At the r2SCAN level, CuPtZn4 (C2/m, no. 12) shows a unit cell volume of 162.7 Å³ and a number of formula units Z of 2. According to PBEsol, BeMgN2Sr (I4mm, no. 107) has a volume of the unit cell (Z = 2) of 143.7 Å³ and a volume per atom of 14.37 Å³. According to PBE, TaW7 (P-4m2, no. 115) has a unit cell volume (8 atoms) of 132.7 Å³. At the PBE level, BBeW (P4/nmm, no. 129) shows a conventional cell volume of 57.24 Å³, a number of formula units Z of 2 and a volume per atom of 9.540 Å³. At the MACE-MPA-0 (machine-learned potential) level, CIr2 (Pnnm, no. 58) shows a unit cell volume (Z = 2) of 73.82 Å³ and a volume per atom of 12.30 Å³. At the PBEsol level, CuF2 (P42/mnm) shows a unit cell volume (Z = 2) of 67.02 Å³ and a volume per atom of 11.17 Å³. At the r2SCAN level, LiScSi (Pnma, no. 62) shows a unit cell volume (Z = 4) of 202.9 Å³ and a volume per atom of 16.91 Å³. According to r²SCAN+SOC, GaAl5 (P-6m2) has a volume of the unit cell of 97.40 Å³, a number of formula units Z of 1 and a volume per atom of 16.23 Å³. At the r2SCAN level, beta′-Gd2Mo3O12 shows a unit cell volume of 1164 Å³ and a number of atoms in the cell of 68. According to r²SCAN+rVV10, BiSTe (C2/m, no. 12) has a volume of the conventional unit cell of 364.7 Å³ and a number of formula units Z of 4. At the r2SCAN level, AgY5 (P4/mmm, no. 123) shows a unit cell volume of 181.9 Å³ and a number of atoms in the cell of 6. At the r2SCAN level, Ga2Sc3Zn (Cmcm, no. 63) shows a unit cell volume of 464.9 Å³, a number of formula units Z of 4 and a volume per atom of 19.37 Å³. At the r²SCAN+rVV10 level, CsS4Sb2 (P-1, no. 2) shows a unit-cell volume of 395.2 Å³ and a number of atoms in the cell of 14. According to r2SCAN, BeF4Li2 (Fd-3m, no. 227) has a volume of the conventional unit cell (56 atoms) of 460.3 Å³ and a volume per atom of 8.220 Å³. At the PBEsol level, MnO3Ti-II shows a cell volume V (hexagonal axes) of 311.8 Å³ and a number of atoms in the cell of 30. According to MACE-MPA-0 (machine-learned potential), NbO4Zr (P4/mmm, no. 123) has a unit cell volume (6 atoms) of 65.94 Å³. At the LDA level, V5Ga (Cmmm) shows a unit-cell volume (12 atoms) of 152.7 Å³ and a volume per atom of 12.72 Å³. At the LDA level, NbVMo2 (F-43m) shows a cell volume of 238.7 Å³ and a number of formula units Z of 4. According to HSE06, PdV8 (I4/mmm, no. 139) has a cell volume V (18 atoms) of 237.1 Å³ and a volume per atom of 13.17 Å³. At the r2SCAN level, AlSbSi (P3m1, no. 156) shows a unit cell volume (Z = 2) of 157.9 Å³. At the rev-vdW-DF2 level, AgAlOSe (P4/nmm, no. 129) shows a cell volume (Z = 2) of 123.9 Å³ and a volume per atom of 15.49 Å³. According to r2SCAN, Ca2Hg2Te (R-3m, no. 166) has a conventional cell volume (hexagonal axes) of 436.1 Å³ and a number of atoms in the cell of 15. At the PBEsol level, InTe (I4/mcm, no. 140) shows a cell volume V (16 atoms) of 488.7 Å³. At the PBE+D3(BJ) level, 4H-SnS2 (P63mc) shows a conventional cell volume of 135.5 Å³ and a number of formula units Z of 2.